[r²SCAN+rVV10] barium strontium lanthanum telluride (Ba3SrLa2Te6) [C2/m]: unit-cell volume = 918.7 Å³, number of formula units Z = 2
[PET-MAD-S 1.6 (machine-learned potential)] Cd-Sc-Zr compound CdSc4Zr [P4/mmm]: unit cell volume (6 atoms) = 142.7 Å³
[r2SCAN] samarium palladium silicide (SmPd2Si2) [I4/mmm]: unit cell volume = 173.7 Å³, number of atoms in the cell = 10
[r2SCAN] titanium tantalum carbide (Ti2TaC2) [C2/c]: unit cell volume = 249.2 Å³, number of atoms in the cell = 20, volume per atom = 12.46 Å³
[EAM (force field)] Pt-Au compound PtAu [R-3m]: cell volume V (hexagonal axes, 6 atoms) = 95.73 Å³
[LDA] Ga-V-Sn compound GaVSn2 [R3m]: cell volume V (hexagonal axes, 12 atoms) = 241.1 Å³, volume per atom = 20.09 Å³
[r²SCAN+rVV10] F2 O1 Si1 [P21]: unit cell volume (Z = 4) = 211.7 Å³
[PBE+D4] wurtzite indium(III) phosphide: unit cell volume (Z = 2) = 103.1 Å³
[r²SCAN+rVV10] Ag1 P2 S6 Sb1 [P-31c]: cell volume = 449.4 Å³, number of atoms in the cell = 20
[PBEsol] barium strontium titanium oxide (BaSr2TiO5) [P4/mmm]: volume of the unit cell (9 atoms) = 135.7 Å³
[PBEsol] W-Rh-Pt compound WRhPt [I4mm]: unit cell volume (6 atoms) = 88.01 Å³, volume per atom = 14.67 Å³
[r2SCAN] L12 TiAl3 [Pm-3m]: cell volume V = 61.89 Å³, number of formula units Z = 1
[r2SCAN] Ca-Pt-Zn compound CaPt2Zn4 [P42/mnm]: unit cell volume (Z = 2) = 237.0 Å³
[PBEsol] 3C-germanium carbide: unit cell volume (8 atoms) = 95.06 Å³
[PET-OMat-S (machine-learned potential)] PbCd2SSe2 [Imm2]: unit cell volume = 383.1 Å³, number of formula units Z = 2
[LDA] barium copper sulfide fluoride [P4/nmm]: cell volume = 141.6 Å³, number of formula units Z = 2
[r2SCAN] monoclinic silver(I) carbonate: volume of the conventional unit cell (12 atoms) = 150.1 Å³
[EAM (force field)] Ta-Al compound Ta2Al [P63/mmc]: unit cell volume (6 atoms) = 106.7 Å³
[r2SCAN] lithium hafnium selenide (Li2HfSe3) [C2/m]: unit cell volume (Z = 4) = 492.5 Å³, volume per atom = 20.52 Å³
[rev-vdW-DF2] Sr2NBr [R-3m]: unit cell volume (hexagonal axes) = 297.0 Å³, number of formula units Z = 3
[r2SCAN] F6 Ga1 Sb1 [R-3]: unit cell volume (hexagonal axes) = 341.2 Å³, number of formula units Z = 3, volume per atom = 14.22 Å³
[PBEsol] lanthanum gadolinium selenide (La6GdSe8) [Fm-3m]: unit-cell volume (60 atoms) = 1721 Å³
[OFR2] Al1 As1 Ga1 Sb1 [R3m]: cell volume V (hexagonal axes) = 308.5 Å³, number of atoms in the cell = 12
[r²SCAN+SOC] NbAl2W12 [I4/m]: conventional cell volume = 476.7 Å³, number of formula units Z = 2